Formula & Symmetry & Method & Result \\
\hline
monoclinic BiTeCl & P2$_1$/m, no. 11 & r²SCAN+rVV10 & static dielectric constant 28.0 \\
trigonal Ru$_2$Pt & P$\bar{3}$m1, no. 164 & r²SCAN+rVV10 & density of states within about 0.2 eV of the Fermi level 0.999 states/eV per atom; mean Fermi velocity 5.401 10⁵ m/s \\